{"formula": "a-C37N31Si32 (2.604 g/cc)", "xc": "r2SCAN+rVV10", "remark": "a learned potential made the glass", "Young's modulus (Y) [GPa]": 216.621, "average CN": 3.340, "average bond length [Å]": 1.704, "E_form [eV atom⁻¹]": -0.261, "pressure [GPa]": -3.019}